| Crystal | Space group | Theory | Unit-cell volume (Z = 4) [Å³] |
|---|---|---|---|
| monoclinic GaH<sub>3</sub>Na | C2/m, No. 12 | r2SCAN | 266.6 |